Ca2Ti3O8 in C2/m, Nb at the Ti position (Nb(Ti)), Wyck. 4h, x/a = 0, y/b = 0.27, z/c = 0.5 by DD-RSH-CAM (remark: further charges may be stable) => transition level ε(+1/0) measured from the VBM 4.57 eV
Rb6InP3S14 in C2/c, N at the S position (N(S)), 8f lattice site located at 0.13, 0.39, 0.24 by r2SCAN+rVV10 with HSE06 band edges => transition level ε(+1/0) measured from the VBM 0.37 eV, transition level ε(+1/0) measured down from the CBM 2.69 eV, transition level ε(0/-1) measured from the VBM 1.53 eV, transition level ε(0/-1) measured down from the CBM 1.53 eV
ordered Mg0.5Zn0.5S in P-4m2, S on the Zn site (S(Zn)) by r2SCAN with HSE06 band edges => transition level ε(-1/-2) measured from the VBM 2.28 eV, transition level ε(-1/-2) measured down from the CBM 1.53 eV
lanthanum rhodium oxide (LaRhO3) in Pnma, C at the O position (C(O)), on the 4c site with fractional coordinates (0.48, 0.25, 0.6) by hybrid DFT (HSE06) (remark: further charges may be stable) => transition level ε(+1/0) measured from the VBM 1.10 eV, transition level ε(+1/0) measured down from the CBM 1.04 eV, transition level ε(0/-1) measured from the VBM 1.74 eV, transition level ε(0/-1) measured down from the CBM 0.39 eV
YCuOSe in P4/nmm, Zr on Y's site by r2SCAN with HSE06 band edges => transition level ε(+1/0) measured from the VBM 1.79 eV, transition level ε(+1/0) measured down from the CBM 0.64 eV, transition level ε(0/-1) measured from the VBM 1.96 eV, transition level ε(0/-1) measured down from the CBM 0.47 eV
MgTe2O5 in Pbcn, C on O's site, site 4c at 0 0.44 0.25 by hybrid DFT (HSE06) (remark: further charges may be stable) => transition level ε(+4/+2) measured from the VBM 0.45 eV, transition level ε(+4/+2) measured down from the CBM 2.91 eV, transition level ε(+2/-2) measured from the VBM 1.30 eV, transition level ε(+2/-2) measured down from the CBM 2.07 eV
AgCuAl2Te4 in I-4, Si on Al's site, site 2b at 0 0 0.5 by r2SCAN+rVV10 with HSE06 band edges (remark: further charges may be stable) => transition level ε(+1/-1) measured from the VBM 1.34 eV, transition level ε(+1/-1) measured down from the CBM 0.78 eV
CaSn2F6 in P-1, vacant F site (Va(F)), Wyck. 2i, x/a = 0.14, y/b = 0.92, z/c = 0.4 by hybrid DFT (HSE06) => transition level ε(+1/0) measured from the VBM 3.08 eV, transition level ε(+1/0) measured down from the CBM 1.22 eV, transition level ε(0/-1) measured from the VBM 3.44 eV, transition level ε(0/-1) measured down from the CBM 0.86 eV
SrMg2Bi2 in P-3m1, O at the Bi position (O(Bi)) by hybrid DFT (HSE06) => transition level ε(+1/0) measured from the VBM 0.67 eV, transition level ε(+1/0) measured down from the CBM 0.46 eV, transition level ε(0/-1) measured from the VBM 0.99 eV, transition level ε(0/-1) measured down from the CBM 0.13 eV
orthorhombic aluminium molybdate, Al interstitial (Al(i)) by DD-RSH-CAM => transition level ε(+3/+2) measured from the VBM 3.26 eV, transition level ε(+3/+2) measured down from the CBM 4.22 eV
orthorhombic zinc germanium dinitride in Pna21, H interstitial defect (H(i)) by hybrid DFT (HSE06) => transition level ε(+1/-1) measured from the VBM 3.08 eV, transition level ε(+1/-1) measured down from the CBM 0.17 eV
BiSbTe3 in P2/m, F on Te's site, site 1e at 0.5 0.5 0 by r2SCAN+rVV10 with HSE06 band edges => transition level ε(+1/-1) measured from the VBM 0.44 eV, transition level ε(+1/-1) measured down from the CBM 0.20 eV
monoclinic hafnium(IV) oxide in P21/c, complex formed by Al at the Hf position and Ti at the Hf position (Al(Hf)–Ti(Hf)) by PBE0 (remark: the host may rearrange around Al_Hf–Ti_Hf(+1)) => transition level ε(+1/0) measured from the VBM 0.94 eV
K2ZrGe2O7 in C2/c, H interstitial defect (H(i)) by r2SCAN with HSE06 band edges => transition level ε(+1/-1) measured from the VBM 4.31 eV, transition level ε(+1/-1) measured down from the CBM 1.63 eV
Cu2HfTe2S in C2/m, Al at the Hf position (Al(Hf)) by hybrid DFT (HSE06) => transition level ε(0/-1) measured from the VBM 0.02 eV, transition level ε(0/-1) measured down from the CBM 0.38 eV
ordered W0.5Mo0.5S2 in P-6m2, Re at the Mo position (Re(Mo)) by r2SCAN+rVV10 with HSE06 band edges => transition level ε(+1/0) measured from the VBM 0.91 eV, transition level ε(+1/0) measured down from the CBM 0.46 eV
hexagonal yttrium sesquioxide in P-3m1, La at the Y position (La(Y)) by hybrid DFT (HSE06) => transition level ε(+2/+1) measured from the VBM 0.27 eV, transition level ε(+2/+1) measured down from the CBM 5.47 eV, transition level ε(+1/0) measured from the VBM 0.31 eV, transition level ε(+1/0) measured down from the CBM 5.43 eV, transition level ε(0/-1) measured from the VBM 5.51 eV, transition level ε(0/-1) measured down from the CBM 0.24 eV
Li2SrGeS4 in I-42m, Sb on Ge's site by hybrid DFT (HSE06) => transition level ε(+1/0) measured from the VBM 2.28 eV, transition level ε(+1/0) measured down from the CBM 0.97 eV, transition level ε(0/-1) measured from the VBM 2.58 eV, transition level ε(0/-1) measured down from the CBM 0.66 eV
Sc3GaO6 in R-3, H interstitial defect (H(i)) by hybrid DFT (HSE06) => transition level ε(+1/-1) measured from the VBM 4.16 eV, transition level ε(+1/-1) measured down from the CBM 2.10 eV
Ca3InP3 in Pnma, Ca on the In site (Ca(In)) by hybrid DFT (HSE06) (remark: further charges may be stable) => transition level ε(0/-1) measured from the VBM 0.02 eV, transition level ε(0/-1) measured down from the CBM 1.66 eV
ordered Mg0.25Zn0.75Se in P-43m, F at the Se position (F(Se)) by r2SCAN with HSE06 band edges => transition level ε(+1/-1) measured from the VBM 2.20 eV, transition level ε(+1/-1) measured down from the CBM 0.43 eV
spinel ZnIn2O4 in Fd-3m, In on Zn's site by r2SCAN with HSE06 band edges (remark: further charges may be stable; Its formation energy is below zero at every Fermi level, so either the crystal takes up this defect in bulk, or a competing phase that would limit it isn't listed) => transition level ε(+1/0) measured from the VBM 2.92 eV, transition level ε(+1/0) measured down from the CBM 0.03 eV
CuHg2AlSe4 in I-4, Mg on Cu's site by r2SCAN+rVV10 with HSE06 band edges => transition level ε(+1/0) measured from the VBM 0.87 eV, transition level ε(+1/0) measured down from the CBM 0.00 eV
wurtzite ZnO in P63mc, Mg on Zn's site next to N on O's site by DFT (r2SCAN) (remark: the host may rearrange around Mg_Zn–N_O(+3)) => transition level ε(+3/0) measured from the VBM -0.51 eV